Formula, Space group, Theory, Result
NbO2F, Cc, r2SCAN, electron mass parallel to the c-axis 0.43 m_e; electron effective mass along b 0.73 m_e
CuMnP2O7, C2, r2SCAN+U, electron effective mass along b 2.3 m_e; effective electron mass at 11° to the [101] direction 16 m_e; effective electron mass at 12° to the [10−1] direction 50 m_e